First-principles data

1. Al0.4375Ga0.5625As0.375P0.625/MgS on GaAs(110): HSE06+SOC (remark: this method failed a lab check: barrier for electrons) CBO (MgS − Al0.4375Ga0.5625As0.375P0.625) 0.239 eV
2. Ag6RuCl12 in R-3: r²SCAN+rVV10 maximum ρλ over the transport axes 965 ×10⁻¹⁶ Ω m², transport spin polarisation -1 %
3. Rh3Ge2 in P-3m1: PBEsol C33 247.8 GPa, C44 82.07 GPa, Drude ħω_p (rms average over x, y and z) 5.139 eV, intraband plasma frequency ωp (E ∥ ab) 5.227 eV, intraband plasma energy for polarisation parallel to the c axis 4.959 eV, direction-averaged ρλ 14.53 10⁻¹⁶ Ω m²
4. Mg3CdO4 in P-6m2: SevenNet-0 (machine-learned potential) minimum optical phonon frequency ω_min at the Γ point (imaginary modes negative) 108.5 1/cm
5. trigonal RbInW2O8 in P-3m1, #164, electrons in the conduction band: r²SCAN+SOC (remark: The electrons are so heavy that they may hop rather than move in bands, which the calculation assumes) S at carrier concentration 1e+18 cm⁻³ and T = 900 K -803 μV K⁻¹, S at carrier concentration 1e+19 cm⁻³ and T = 900 K -605 μV K⁻¹, S at carrier concentration 1e+20 cm⁻³ and T = 900 K -406 μV K⁻¹, S at carrier concentration 1e+21 cm⁻³ and T = 900 K -202 μV K⁻¹
6. trigonal Fr2SnH6 in P-3m1, #164: SCAN electron effective mass m* 0.33 mₑ
7. Pb2SnS3, (100) film, about 8 Å thick ({110} on the underlying cubic axes), with Cd for the outermost Pb: vdW-DF-cx electron affinity (EA) 4.2 eV
8. HfTi5C4 in C2/m, (100) surface: PBEsol surface energy 1.9 J m⁻²
9. TbScTe in P4/nmm, wavelength: 633, thickness: 10: PBEsol, from the optical spectrum ħω_p (Drude) 2.94 eV
10. tetragonal Mg2Co2Ga in P4/mbm, #127: r2SCAN average Bader charge of Mg 1.54 e, average Bader charge of Co -1.26 e, average Bader charge of Ga -0.56 e
11. orthorhombic Ta2MoSi6 in C222, #21: r2SCAN electronic density of states at the Fermi level N(EF) 0.26 per eV per atom
12. tetragonal Ti2Fe2RuIrAl2 in P-4m2, #115: r2SCAN magnetic moment on the iridium atom 0.03 μB
13. monoclinic La3SbO3 in C2/m, #12: r2SCAN square root of the per-axis mean-square displacement (MSD) of La at 298 K 0.083 Å, square root of the per-axis mean-square displacement (MSD) of Sb at 298 K 0.092 Å, square root of the per-axis mean-square displacement (MSD) of O at 298 K 0.098 Å
14. Mn0.5Sc0.5Ni in Pm-3m, #221, substitutionally disordered alloy: r2SCAN alloy mixing energy E_mix 41.2 meV/atom, alloy interaction parameter 0.330 eV per shared site, net spin moment ms 1.20 Bohr magnetons per atom, theoretical density 6.47 g cm⁻³, departure of the cell volume from Vegard's law (positive if larger) 0.0 %
15. tetragonal RbAuH3 in I4/mmm, #139: r2SCAN shortest Au–H distance 1.65 Å, shortest Rb–H distance 3.09 Å
16. tetragonal Ag7Cd4AuSi4S16 in I-4, #82: r2SCAN magnetic moment per atom 0.0 Bohr magnetons per atom